crystal; symmetry; method; optical dielectric constant (real part, 633 nm); absorptive part ε2 of the complex permittivity for 633 nm light
tetragonal La2PtAu3Ge4; P-4m2, tetragonal; DFT (r2SCAN); -1.6; 20
orthorhombic Sc3OsO; Cmcm, orthorhombic; DFT (r2SCAN); 8.1; 16
cubic Sc2InS4; Fd-3m, cubic; DFT (r2SCAN); 3.4; 2.3
HfZr2Co2; P4/mbm; DFT (r2SCAN); -1.7; 24
monoclinic Sc6AsTe3Se2; C2/m, monoclinic; DFT (r2SCAN); 0.81; 5.7
orthorhombic BaBi5; Cmmm, orthorhombic; r2SCAN+rVV10; -12; 29
orthorhombic Y3Sb2Se; Immm, orthorhombic; r2SCAN+rVV10; 8.8; 6.1
hexagonal Pd2Si3; P63/mmc, hexagonal; DFT (r2SCAN); 0.11; 15
orthorhombic Sr2Ni5Zn5; Pmmm, orthorhombic; DFT (r2SCAN); -7.9; 12
tetragonal Ca2PtCu4Ge3; P-4m2, tetragonal; DFT (r2SCAN); -12; 13
Ca4RhAu2; R-3m; DFT (r2SCAN); -8.4; 17
monoclinic Ca2Ir2Ga3Al; Cm, monoclinic; DFT (r2SCAN); -9.4; 13